Calculations on Rb4Fe3Cl12 in #139 with r2SCAN+U+rVV10 yield a unit-cell volume (Z = 2) of 974.7 Å³.
Calculations on Hf3Zr3PtLi in R3 with r2SCAN yield a unit-cell volume (hexagonal axes) of 490.0 Å³ and a number of formula units Z of 3.
Calculations on ZrC in P63/mmc with TPSS yield a unit-cell volume of 52.13 Å³ and a number of formula units Z of 2.
Calculations on boron nitride (BN) in #187 with r2SCAN+rVV10 yield a unit-cell volume (Z = 2) of 34.96 Å³.
With PET-OMat-S+D3(BJ) (machine-learned potential), we obtain for CaMg2S3 in #164 a unit-cell volume (6 atoms) of 112.6 Å³.
With rVV10, we obtain for Cu2VTe4 in #111 a unit-cell volume of 199.1 Å³ and a number of atoms in the cell of 7.
With LDA, we obtain for Ca2Zn6SiGe in Amm2 a unit-cell volume of 339.8 Å³ and a number of atoms in the cell of 20.
Calculations on ScAl2Si2 in #164 with LDA yield a unit-cell volume (5 atoms) of 88.78 Å³.